Calculations on MgZr5In4 [P4/mmm] with r²SCAN yield a ρλ along the worst axis of 38.0 ×10⁻¹⁶ Ω m² and a spin polarisation of the current of 4 %.

Calculations on IrLa2Pd [No. 38] with r²SCAN yield a ρλ along the worst axis of 19.2 ×10⁻¹⁶ Ω m².

Calculations on GaLa3Te2 [No. 70] with r²SCAN+rVV10 yield a ρλ along the worst axis of 148 ×10⁻¹⁶ Ω m².

Calculations on Ni7P4Ti3 [No. 12] with r²SCAN yield a ρλ along the worst axis of 31.3 ×10⁻¹⁶ Ω m².

With r²SCAN, we obtain for NbMoPt14 [P4/mmm] a ρλ along the worst axis of 19.8 ×10⁻¹⁶ Ω m².

With r²SCAN, we obtain for N2SSbZr4 [No. 187] a ρλ along the worst axis of 32.6 ×10⁻¹⁶ Ω m².

With r²SCAN+U, we obtain for YCr2O6 [P-31m] a ρλ along the worst axis of 66.9 ×10⁻¹⁶ Ω m² and a spin polarisation of the current of 100 %.

With r²SCAN+rVV10, we obtain for BNbS [No. 164] a ρλ along the worst axis of 576 ×10⁻¹⁶ Ω m².

Calculations on Cr3Ta4 [No. 191] with r²SCAN yield a ρλ along the worst axis of 14.5 ×10⁻¹⁶ Ω m² and a spin polarisation of the current of -1 %.

With r²SCAN, we obtain for Al3CaNi [No. 11] a ρλ along the worst axis of 24.2 ×10⁻¹⁶ Ω m².

Calculations on K2SSb2Sc2 [No. 139] with r²SCAN+rVV10 yield a ρλ along the worst axis of 99.9 ×10⁻¹⁶ Ω m².

Calculations on SrCaMg2 [P4/mmm] with r²SCAN yield a ρλ along the worst axis of 13.1 ×10⁻¹⁶ Ω m².

Calculations on Co2Ni3Pd [R-3m] with r²SCAN yield a ρλ along the worst axis of 15.0 ×10⁻¹⁶ Ω m² and a spin polarisation of the current of 45 %.

With r²SCAN, we obtain for CaIrPd [No. 74] a ρλ along the worst axis of 23.8 ×10⁻¹⁶ Ω m².

Calculations on CuGa5Pd [No. 15] with r²SCAN yield a ρλ along the worst axis of 23.0 ×10⁻¹⁶ Ω m².

With r²SCAN, we obtain for C2Ga2Mo3Nb [No. 156] a ρλ along the worst axis of 29.6 ×10⁻¹⁶ Ω m².

Calculations on δ′-NbN [P63/mmc] with r²SCAN yield a ρλ along the worst axis of 28.7 ×10⁻¹⁶ Ω m².

Calculations on MgN6Sc2Zr3 [No. 12] with r²SCAN yield a ρλ along the worst axis of 15.6 ×10⁻¹⁶ Ω m².

Calculations on Au5LaSi2 [No. 71] with r²SCAN yield a ρλ along the worst axis of 18.9 ×10⁻¹⁶ Ω m².

Calculations on Mn2RhIr9 [P4/mmm] with r²SCAN yield a ρλ along the worst axis of 14.6 ×10⁻¹⁶ Ω m².

Calculations on BaLaAg2Sb2 [P-3m1] with r²SCAN+rVV10 yield a ρλ along the worst axis of 176 ×10⁻¹⁶ Ω m².

With r²SCAN, we obtain for AsLa5Si2 [No. 140] a ρλ along the worst axis of 39.2 ×10⁻¹⁶ Ω m² and a spin polarisation of the current of 27 %.

Calculations on tetragonal dimanganese antimonide [No. 129] with r²SCAN yield a ρλ along the worst axis of 24.3 ×10⁻¹⁶ Ω m² and a spin polarisation of the current of 34 %.

With r²SCAN, we obtain for Cu2Se2Tl [No. 139] a ρλ along the worst axis of 64.8 ×10⁻¹⁶ Ω m².

With r²SCAN, we obtain for CuIrRh [No. 186] a ρλ along the worst axis of 8.67 ×10⁻¹⁶ Ω m².

With r²SCAN, we obtain for Au5Pt [No. 12] a ρλ along the worst axis of 11.0 ×10⁻¹⁶ Ω m².

With r²SCAN, we obtain for In4PdPt3Sr2 [No. 115] a ρλ along the worst axis of 31.9 ×10⁻¹⁶ Ω m².

With r²SCAN, we obtain for Ge2Pd3Sr2 [No. 12] a ρλ along the worst axis of 338 ×10⁻¹⁶ Ω m².

Calculations on AuSTe2 [No. 2] with r²SCAN+rVV10 yield a ρλ along the worst axis of 68.9 ×10⁻¹⁶ Ω m².

Calculations on AuIn2Sr2 [No. 38] with r²SCAN yield a ρλ along the worst axis of 37.0 ×10⁻¹⁶ Ω m².

With r²SCAN, we obtain for Nb5Pt4Ru [No. 123] a ρλ along the worst axis of 20.4 ×10⁻¹⁶ Ω m².

With r²SCAN, we obtain for In2Mg7Zn2 [No. 12] a ρλ along the worst axis of 15.8 ×10⁻¹⁶ Ω m².